| compound | symmetry | functional | result |
|---|---|---|---|
| Fe12Ga3Ge | Imm2 | PBEsol | unit cell volume (32 atoms) 374.8 Å³ |
| MnTcO4 | Pnc2 | r²SCAN | unit-cell volume (Z = 2) 119.5 Å³ |